CsPbCl₃(100) [Pm-3m] on Al₂O₃(0001) [R-3c]; r2SCAN+rVV10; work of separation: 1.03 J/m²; shortest distance across: 2.25 Å; interface dipole: 0.117 eV
TiSi(001) [Pnma] on YGa₂(0001) [P6/mmm]; r2SCAN+rVV10; work of separation: 2.30 J/m²; shortest distance across: 2.70 Å; contact potential: 0.21 eV
Si₂N₂O(110) [Cmc2₁] on Bi₂O₃(010) [P2₁/c]; r2SCAN+rVV10; work of separation: 1.57 J/m²; shortest distance across: 1.62 Å; interface dipole: 1.26 eV
AlGaAs₂(100) [P-4m2] [zincblende (110)] on CdS(110) [F-43m]; r2SCAN+rVV10; work of separation: 1.64 J/m²; shortest distance across: 2.31 Å; interface dipole: 0.09 eV
BeP₂(11-1) [C2/c] on HfO₂(111) [Fm-3m]; r2SCAN+rVV10; work of separation: 1.41 J/m²; shortest distance across: 1.58 Å; interface dipole: 0.74 eV
CaSe(100) [Fm-3m] on GaTe(20-1) [C2/m]; r2SCAN+rVV10; work of separation: 0.225 J/m²; shortest distance across: 3.48 Å; interface dipole: -0.118 eV
IrO₂(110) [P4₂/mnm] on HoAs(100) [Fm-3m]; r2SCAN+rVV10; work of separation: 2.46 J/m²; shortest distance across: 2.16 Å; contact potential: 2.05 eV
Ir(111) on top of YTaO₄(010) (M′-fergusonite structure); r2SCAN+rVV10 (remark: this method failed a lab check: a work of adhesion's change between two substrates); work of separation: 0.79 J/m²; work of adhesion (at most twice the metal's surface energy): 0.79 J/m²; contact angle: 137 degrees
Pd(111) [Fm-3m] on PtSe₂(0001) [P-3m1]; r2SCAN+rVV10; work of separation: 1.77 J/m²; shortest distance across: 2.38 Å; contact potential: 0.40 eV
MgB₂(10-11) [P6/mmm] on FeAl₃Si₂(110) [Pbcn]; r2SCAN+rVV10; work of separation: 2.53 J/m²; shortest distance across: 2.13 Å; contact potential: -0.788 eV
Er₂O₂Se(0001) [P-3m1] on BeO(11-20) [P6₃mc]; r2SCAN+rVV10; work of separation: 1.60 J/m²; shortest distance across: 1.57 Å; interface dipole: -0.87 eV
Ga(100) [Cmce] on Ti₆O(0001) [P-31c]; r2SCAN+rVV10; work of separation: 3.37 J/m²; shortest distance across: 2.61 Å; contact potential: -0.19 eV
Ir(111) on top of HfO₂(101) (tetragonal zirconia structure); r2SCAN+rVV10 (remark: this method failed a lab check: a work of adhesion's change between two substrates); work of separation: 1.45 J/m²; work of adhesion (at most twice the metal's surface energy): 1.45 J/m²; contact angle: 120 degrees
Be(0001) on KBr(110) (rock salt structure); r2SCAN+rVV10 (remark: this method failed a lab check: a work of adhesion's change between two substrates); work of separation: 0.27 J/m²; work of adhesion (at most twice the metal's surface energy): 0.27 J/m²; contact angle: 150 degrees
Zn₂SnO₄(100) [Imma] [spinel (110)] on La₂O₂Te(103) [I4/mmm]; r2SCAN+rVV10; work of separation: 1.42 J/m²; shortest distance across: 2.37 Å; interface dipole: 0.462 eV
BeSe(100) [F-43m] on CdSe(11-20) [P6₃mc]; r2SCAN+rVV10; work of separation: 0.931 J/m²; shortest distance across: 2.10 Å; interface dipole: -0.305 eV
InGaN₂(010) [Pmc2₁] [wurtzite (10-10)] on ZnSiN₂(010) [Pna2₁]; r2SCAN+rVV10; work of separation: 2.38 J/m²; shortest distance across: 1.79 Å; interface dipole: -0.43 eV
CdS(110) [F-43m] on Ba₂ZnO₃(001) [C2/c], coincidence cell 3; r2SCAN+rVV10; work of separation: 1.06 J/m²; shortest distance across: 2.15 Å; interface dipole: 1.33 eV
Tc(10-10) [P6₃/mmc] on TiN(100) [Fm-3m]; r2SCAN+rVV10; work of separation: 2.49 J/m²; shortest distance across: 2.11 Å; contact potential: 1.84 eV
ZnSe(110) [F-43m] on CuGaS₂(101) [I-42d]; r2SCAN+rVV10; work of separation: 0.620 J/m²; shortest distance across: 2.32 Å; interface dipole: -0.0360 eV
I4/m Zr5Te4(110) on P63/mmc La(0001); r2SCAN+rVV10; work of separation: 1.53 J/m²; shortest distance across: 3.07 Å; contact potential: 0.200 eV
Pmn21 Cu3AsS4(010) on P21/m V2O5(001); r2SCAN+rVV10; work of separation: 0.66 J/m²; shortest distance across: 1.95 Å; interface dipole: -2.26 eV
R-3m Y2C(10-14) on P4/nmm WO3(001); r2SCAN+rVV10 (remark: this method failed a lab check: work of separation); work of separation: 4.61 J/m²
Si(100) [Fd-3m] on GaN(11-20) [P6₃mc]; r2SCAN+rVV10; work of separation: 2.26 J/m²; shortest distance across: 1.79 Å; interface dipole: 0.825 eV